Crystal; Symmetry; Theory; Result
IrRhV3; Cmmm, No. 65; PET-OMat-S (machine-learned potential); "volume of the unit cell 276.8 Å³; number of formula units Z 4"
marcasite-type ruthenium diphosphide; -; PBE+D3; "volume of the unit cell (6 atoms) 85.68 Å³; volume per atom 14.28 Å³"
CdIn2O6Si; R-3, No. 148; r2SCAN; "volume of the unit cell (hexagonal axes) 342.8 Å³; number of formula units Z 3"
tellurium dioxide; Fm-3m, No. 225; r2SCAN+D4; "volume of the unit cell 150.7 Å³; number of formula units Z 4"
rutile zinc fluoride; P42/mnm, No. 136; PBE+U; "volume of the unit cell 71.22 Å³; number of atoms in the cell 6"
chalcopyrite CuBSe2; I-42d; HISS+SOC; "volume of the unit cell 268.8 Å³; number of atoms in the cell 16; volume per atom 16.80 Å³"
BiAlO3; P4mm; HSE06; volume of the unit cell (Z = 1) 58.94 Å³
zinc-blende ZnS; F-43m, No. 216; HSE06; "volume of the unit cell (Z = 4) 159.8 Å³; volume per atom 19.97 Å³"